DFT (PBEsol) run on AuIn₂Sn₂Sb (R3̄m, no. 166) finished: conventional cell volume (hexagonal axes) = 449.7 Å³, number of atoms in the cell = 18, volume per atom = 24.98 Å³